[DFT (r2SCAN)] HfMnAl (Amm2): electrons per atom (filled shells, Hf 5d) = 3.1, band centre from the Fermi level (filled shells, Hf 5d) = -1.88 eV, electrons per atom (filled shells, Mn 3d) = 5.7, band centre from the Fermi level (filled shells, Mn 3d) = -2.69 eV, electrons per atom (filled shells, Al 3p) = 2.5, band centre from the Fermi level (filled shells, Al 3p) = -3.22 eV